r2SCAN+U and HSE06 run on CoMgO₃ (P-1, triclinic) finished: highest polar longitudinal frequency = 733 cm-1
SevenNet-l3i5 (machine-learned potential) run on BaPd₂Zn (R-3m, rhombohedral) finished: lowest optical phonon at the zone centre (negative if imaginary) = 47.19 cm⁻¹
DFT-r2SCAN run on AuPdRhV (P4mm, tetragonal) finished: mean Bader charge (V) = 1.18 e, mean Bader charge (Rh) = -0.55 e, mean Bader charge (Pd) = -0.45 e, mean Bader charge (Au) = -0.18 e
DFT-r2SCAN run on AlGaInS₆Sc (R3, rhombohedral) finished: formation energy = -1.13 eV per atom
DFT-r2SCAN run on CuFSSr(101) slab (P4/nmm, tetragonal), outermost layer S, subsurface CuF finished: filled surface states above valence top = 0.17 eV, empty surface states below conduction bottom = 0.22 eV, tensile surface stress averaged over directions = 0.5 N/m
r2SCAN with HSE06 band edges run on Cu2ScGaO4 (P-3m1), Sc vacancy (remark: further charges may be stable) finished: transition level above valence band (-2/-3) = 1.10 eV, transition level below conduction band (-2/-3) = 1.42 eV
DFT-r2SCAN run on Zr2Pd5Pt5 (C2/m) finished: permittivity at 633 nm (ε1) = 1.8, permittivity at 633 nm (ε2) = 28
r2SCAN+rVV10 run on Zr₃GeO₈(001)/CaO₂(001) finished: work of separation = 0.768 J/m², shortest distance across = 2.16 Å, interface dipole = 0.441 eV